{"compound": "ordered Hf₀.₅Zr₀.₅N", "space_group": "#166", "system": "(101̄4) slab", "method": "r²SCAN", "E_ad (intact H₂, r2SCAN) [eV]": -0.19}
{"compound": "Li₄HI₅", "space_group": "#8", "method": "r2SCAN+rVV10", "V/N [A^3/atom]": 31}
{"compound": "ZnSiAs2", "space_group": "P-4m2", "system": "temperature: 300", "experiment": "ZnSiAs2 (I-42d): thermal conductivity = 14 W/(m K) (298 K), thermal conductivity = 0.14 W/(cm K), or 14 W/(m K) (300 K)", "method": "Boltzmann equation in PET-MAD, on a structure that the potential relaxed and DFT didn't", "fractional four-phonon scattering rate Γ_4/Γ_tot of heat-carrying phonons at 300 K from the Boltzmann transport equation (BTE) using an ML interatomic potential [%]": 10.9, "mean free path above which phonons carry half of the heat at 300 K (Boltzmann transport, machine-learned potential) [nm]": 198.7, "lattice contribution to the a-axis thermal conductivity at 300 K (MLFF + BTE) [W/m-K]": 32.98, "lattice thermal conductivity κ_b at 300 K from BTE calculations with an ML potential [W/m-K]": 32.98, "κ_ph ∥ c (300 K, BTE, ML potential) [W/m-K]": 26.93}
{"compound": "tin sesquioxide (Sn₂O₃)", "space_group": "#148", "method": "full matrix elements in PBEsol, on HSE06's bands", "hole mobility calculated with full matrix elements [cm² V⁻¹ s⁻¹]": 63}
{"compound": "V₆CrFe", "space_group": "#65", "method": "r²SCAN", "partial DOS of V 3d states at E_F per eV and V atom": 0.68, "partial DOS of Cr 3d states at E_F per eV and Cr atom": 0.56, "partial DOS of Fe 3d states at E_F per eV and Fe atom": 0.46}
{"compound": "K(110)/SrO-ended SrTiO₃(001) (cubic perovskite type)", "method": "r2SCAN+rVV10", "remark": "this method failed a lab check: a work of adhesion's change between two substrates", "W_sep [J m⁻²]": 0.31, "work of adhesion (limited to the metal's work of cohesion) [J m⁻²]": 0.26, "Young's contact angle [degrees]": 0}
{"compound": "Sc₂Mn₂FeCo₃C₂", "space_group": "#69", "method": "PBEsol", "E_f [eV per atom]": -0.3}
{"compound": "BiPtCr₂O₈", "space_group": "#65", "method": "r2SCAN+U", "m(Pt) [μ_B]": -0.12, "m(Cr) [μ_B]": 2.29}
{"compound": "Sr₇Sn₃O₂", "space_group": "#65", "method": "r²SCAN", "volumetric mass density [g/cm^3]": 4.88, "E_compound − E_competing phases [meV/atom]": 99, "crystal binding energy relative to isolated atoms [eV per atom]": 3.78, "D(E_F) [per eV per atom]": 0.35}
{"compound": "RbScGeCl₆", "space_group": "#149", "system": "-0.75% (101̄0) biaxial strain", "method": "HSE06", "volumetric mass density [g/cm^3]": 2.402, "mean nearest-neighbour (NN) spacing [Å]": 2.604, "minimum first-shell distance around Ge [Å]": 2.644, "longest Ge–neighbour distance in the first coordination sphere [Å]": 2.699, "(101̄0) out-of-plane strain [%]": 0.822}
{"compound": "RbIn2Sn2Cl7", "space_group": "Imm2", "method": "r2SCAN+rVV10", "m*_DOS (electrons) [m_0]": 4.4, "N_c at 300 K [cm⁻³]": 2.3e+20, "ΔE to next CB [eV]": 0.00, "hole effective mass [m_0]": 0.66, "hole density-of-states effective mass [m_0]": 1.8, "N_v at 300 K [cm⁻³]": 5.9e+19}
{"compound": "Zr2TiMoC4", "space_group": "R3m", "system": "neutral C interstitial, 32-atom cell", "method": "LDA", "DOS near E_F (about ±0.4 eV) [states/eV per atom]": 0.264}
{"compound": "Ga₂CrTe₄", "space_group": "#164", "method": "r2SCAN+rVV10", "optical reflectivity R at 450 nm [%]": 36, "optical reflectivity R at 550 nm [%]": 30, "optical reflectivity R at 633 nm [%]": 29, "optical reflectivity R at 650 nm [%]": 30}
{"compound": "ordered In₀.₅Ga₀.₅As₀.₂₅Sb₀.₇₅", "space_group": "#99", "method": "PET-OMAD-S (machine-learned potential)", "V/N [A^3/atom]": 24}
{"compound": "V2CGe", "space_group": "R3m", "method": "PBEsol", "E_f [eV per atom]": -0.6}
{"compound": "SrGe₀.₂₅Zr₀.₇₅O₃/BiYO₃ heterojunction, coherently strained to (001)-oriented LaInO₃", "method": "a dielectric-dependent hybrid+SOC", "hole barrier from SrGe0.25Zr0.75O3 into BiYO3 [eV]": -1.25, "computed E_g(SrGe0.25Zr0.75O3) [eV]": 5.91, "computed E_g(BiYO₃) [eV]": 3.60}
{"compound": "Sc₂Ru₃Al", "space_group": "#65", "method": "r²SCAN", "electric field gradient V_zz at Sc [×10²¹ V/m²]": -0.51, "Sc quadrupolar asymmetry parameter η_Q": 0.30, "abs(C_Q) for Sc [MHz]": 2.72, "Sc NQR frequency ν_NQR (highest line) [MHz]": 0.579, "electric field gradient V_zz at Al [×10²¹ V/m²]": 0.64, "Al quadrupolar asymmetry parameter η_Q": 0.17}
{"compound": "vacancy-ordered double perovskite Cs2TeBr6", "space_group": "Fm-3m", "system": "at 300 K", "method": "r2SCAN+rVV10", "cutoff frequency for 50% of the phonon heat transport in 100 nm grains [cm^-1]": 32, "cutoff frequency for 90% of the phonon heat transport in 100 nm grains [cm^-1]": 202}
{"compound": "Rb3Mn2Cl8", "space_group": "C2/m", "method": "HSE06", "max. abs. magnetic moment per Mn atom (within atomic spheres) [μ_B]": 4.05}
{"compound": "amorphous Al29Si27B23Ca21 oxide", "method": "r2SCAN+rVV10", "remark": "a learned potential made the glass", "gravimetric density [g/cm^3]": 2.572, "Young's modulus E [GPa]": 65.318, "average coordination number of the cations": 4.310, "mean bond distance [Å]": 1.864, "per-atom formation energy [eV per atom]": -3.046}
{"compound": "interface between NiBi₂ and In₂AsP(001)", "method": "r2SCAN with HSE06 band edges", "remark": "this method failed its lab check", "n-type Schottky barrier height [eV]": 0.05, "p-type Schottky barrier height [eV]": 0.71}
{"compound": "brannerite-type ZnV2O6", "space_group": "C2/m", "system": "interstitial Zn", "method": "r2SCAN with HSE06 band edges", "remark": "further charges may be stable", "ZPL energy for hole capture by the +1 charge state [eV]": 2.51, "relaxation energy for hole capture in charge state +1 [eV]": 0.47, "average phonon energy for hole capture in charge state +1 [meV]": 84, "S (Huang–Rhys, lower bound) for h⁺ capture at q = +1": 5.6, "classical activation energy for non-radiative capture of a hole by the defect with charge +1 [eV]": 2.22, "PL band maximum ħω_max for radiative capture of a VBM hole in charge state +1 [eV]": 2.04}
{"compound": "Rb3NaV2Cl9", "space_group": "C2/m", "method": "r2SCAN+U+rVV10", "hole effective mass at 17° from [101] [m_0]": 4.1, "hole mass along the b-axis [m_0]": 27}
{"compound": "CrMnAs", "space_group": "P4/nmm", "experiment": "ordered moment = 3.14 μB (Cu2Sb type, for Mn, M(II) site, mainly Mn)", "method": "r²SCAN", "largest magnetic moment from the spin density integrated over an atomic sphere [μ_B]": 4.00}
{"compound": "rubidium nickel tribromide (RbNiBr₃)", "space_group": "#194", "method": "HSE06", "computed band-gap energy [eV]": 3.6}
{"compound": "Fe₃Ge₂O₈", "space_group": "#14", "method": "r2SCAN+U", "number of 2p electrons per oxygen atom in filled states": 5.1, "centre of gravity of the occupied O 2p states with respect to the top of the valence band [eV]": -4.30}
{"compound": "Na2PdSe2", "space_group": "Cmc21", "system": "holes", "method": "HSE06+SOC", "maximum power factor divided by relaxation time at 300 K [×10¹⁰ W/(m K² s)]": 9.9, "maximum power factor divided by relaxation time at 600 K [×10¹⁰ W/(m K² s)]": 25, "maximum power factor divided by relaxation time at 900 K [×10¹⁰ W/(m K² s)]": 42}
{"compound": "CaSnIrO₆", "space_group": "#163", "method": "r²SCAN", "bulk-to-shear modulus ratio": 2.12, "longitudinal acoustic velocity [km/s]": 5.27, "transverse wave speed c_T [km/s]": 2.84, "mean sound velocity v_m [km/s]": 3.17, "θ_Debye [K]": 398, "minimum phonon thermal conductivity [W/m-K]": 1.1}
{"compound": "strontium hexafluorogermanate (SrGeF₆)", "space_group": "#166", "method": "HSE06", "computed min. direct gap [eV]": 8.35, "computed E_gap with SO coupling [eV]": 8.36}
{"compound": "HfPdPtZn", "space_group": "I-4m2", "method": "r²SCAN", "modulus of rigidity [GPa]": 57.4, "elastic modulus [GPa]": 156, "Poisson's ratio ν": 0.36, "volumetric mass density [g/cm^3]": 14.3, "K [GPa]": 182, "universal elastic anisotropy index": 1.8}
{"compound": "NiSeO₂", "space_group": "#1", "system": "300 K", "method": "r2SCAN+U", "size of cubic forces relative to harmonic forces in per cent for classical thermal motion": 18, "percentage contribution of four-phonon processes to the scattering of heat-carrying phonons": 11, "percentage contribution of tunneling to thermal conductivity": 4}
{"compound": "PtAg₇", "space_group": "#225", "method": "r²SCAN", "temperature coefficient of resistance (TCR) at 300 K [% per K]": 0.35, "ρ(77 K) [μΩ cm]": 0.50, "300 K resistivity of a 8 nm line along the most conductive of the three axes [μΩ cm]": 21, "current-weighted electron mean free path at 300 K [nm]": 57, "Drude relaxation time at 300 K [fs]": 46, "electronic thermal conductivity from the Wiedemann–Franz law at 300 K [W/m-K]": 280}